Computed values

We ran PBEsol on Ca2Ti2SO5 [Fmm2] and found that its cell volume is 549.0 Å³, its number of formula units Z is 4 and its volume per atom is 13.73 Å³. We ran HSE06 on tetragonal barium trisulfide (BaS$_{3}$) [P-42$_{1}$m, #113] and found that its cell volume V is 201.1 Å³ and its number of atoms in the cell is 8. When rhombohedral Mg$_{2}$GeSiO$_{6}$ [R3, #146] is calculated with MACE-MPA-0+D3(BJ) (machine-learned potential), the unit cell volume (hexagonal axes) is 280.1 Å³, the number of atoms in the cell is 30 and the volume per atom is 9.337 Å³. When rhombohedral KAgF$_{2}$ [R-3m, #166] is calculated with r2SCAN, the volume of the unit cell (hexagonal axes, Z = 3) is 252.7 Å³. We ran r2SCAN+rVV10 on orthorhombic Ba$_{2}$LaGeSe$_{5}$ [Cmc2$_{1}$, #36] and found that its conventional cell volume (Z = 4) is 1104 Å³ and its volume per atom is 30.68 Å³. We ran B1WC on tetragonal Mg$_{2}$SiGeBi$_{4}$ [I-4, #82] and found that its conventional cell volume is 524.3 Å³ and its number of atoms in the cell is 16. We ran PET-MAD-S 1.6 (machine-learned potential) on tetragonal Ba$_{2}$Ag$_{3}$Se$_{2}$S$_{2}$ [I4/mmm, #139] and found that its unit cell volume (Z = 2) is 456.7 Å³ and its volume per atom is 25.37 Å³. When monoclinic Zr$_{2}$NiGa$_{3}$ [Cm, #8] is calculated with r2SCAN, the volume of the unit cell (Z = 2) is 198.8 Å³. When monoclinic Na$_{11}$Bi$_{5}$O$_{11}$ [Cm, #8] is calculated with r2SCAN+rVV10, the volume of the unit cell (Z = 2) is 884.5 Å³. We ran PBEsol on Rh4NiPtZn6 [I4/mmm] and found that its unit cell volume is 313.5 Å³, its number of formula units Z is 2 and its volume per atom is 13.06 Å³. We ran PBE+D3(BJ) on monoclinic Bi$_{3}$SbTe$_{6}$ [Cm, #8] and found that its cell volume is 662.2 Å³ and its number of formula units Z is 2. When rhombohedral KAu$_{5}$P$_{2}$ [R3m, #160] is calculated with r2SCAN, the unit cell volume (hexagonal axes, 24 atoms) is 691.7 Å³. We ran r2SCAN on orthorhombic W$_{5}$Ru [Cmmm, #65] and found that its unit cell volume (12 atoms) is 187.3 Å³ and its volume per atom is 15.61 Å³. When tetragonal Mn$_{5}$Rh [P4/mmm, #123] is calculated with r2SCAN, the volume of the unit cell is 91.56 Å³ and the number of atoms in the cell is 6. When CsInBr2 [R-3m] is calculated with PET-MAD-S 1.6 (machine-learned potential), the cell volume V (hexagonal axes, 12 atoms) is 501.1 Å³. We ran PBEsol on monoclinic Lu$_{3}$AlO$_{6}$ [Cm, #8] and found that its unit cell volume (20 atoms) is 264.8 Å³. We ran r2SCAN on YWN3 [Cmcm] and found that its volume of the conventional unit cell is 272.6 Å³ and its number of atoms in the cell is 20. When trigonal InAuSb$_{2}$ [P3m1, #156] is calculated with rVV10, the unit cell volume is 133.3 Å³ and the number of atoms in the cell is 4. When tetragonal BaAl$_{4}$ [I4/mmm, #139] is calculated with PET-OMAD-S (machine-learned potential), the unit cell volume is 229.4 Å³ and the number of formula units Z is 2. When cubic NaLaHfZrO$_{6}$ [F-43m, #216] is calculated with SevenNet-0 (machine-learned potential), the unit cell volume (Z = 4) is 566.3 Å³ and the volume per atom is 14.16 Å³. When tetragonal V$_{5}$GaAl$_{2}$ [I4/mmm, #139] is calculated with PBEsol, the cell volume V is 216.9 Å³ and the number of formula units Z is 2. When CoPS [P2/m] is calculated with r2SCAN, the volume of the unit cell (Z = 2) is 80.82 Å³. We ran MACE-MPA-0 (machine-learned potential) on monoclinic yttrium niobate (YNbO$_{4}$) [P2$_{1}$, #4] and found that its unit-cell volume (12 atoms) is 150.4 Å³. We ran PET-OMat-S (machine-learned potential) on orthorhombic Pd$_{3}$Au$_{3}$Sn$_{2}$ [Amm2, #38] and found that its unit cell volume is 286.4 Å³ and its number of atoms in the cell is 16. When monoclinic Na$_{2}$MnVF$_{6}$ [P2$_{1}$/c, #14] is calculated with PBE, the volume of the unit cell (Z = 2) is 258.0 Å³. We ran RPBE on trigonal zirconium silicate (ZrSiO$_{4}$) [P321, #150] and found that its unit cell volume (Z = 2) is 254.1 Å³. When Ag16Hg7MnSn8Se8S24 [Cm] is calculated with r2SCAN+rVV10, the unit cell volume (Z = 2) is 3182 Å³. When YZrIn2 [P4/mmm] is calculated with r2SCAN, the unit cell volume (4 atoms) is 95.52 Å³ and the volume per atom is 23.88 Å³. We ran r2SCAN on orthorhombic SrCa$_{2}$Rh$_{6}$P$_{6}$ [Immm, #71] and found that its volume of the unit cell is 506.7 Å³, its number of formula units Z is 2 and its volume per atom is 16.89 Å³. When Mg2Ti2C [P-3m1] is calculated with r2SCAN, the unit cell volume (5 atoms) is 83.50 Å³ and the volume per atom is 16.70 Å³. When tetragonal Ag$_{2}$HgO$_{2}$ [I4/mmm, #139] is calculated with PBEsol, the unit cell volume is 152.2 Å³ and the number of atoms in the cell is 10. We ran vdW-DF on rhombohedral ScAlGa$_{2}$N$_{4}$ [R3m, #160] and found that its cell volume V (hexagonal axes) is 246.5 Å³ and its number of atoms in the cell is 24.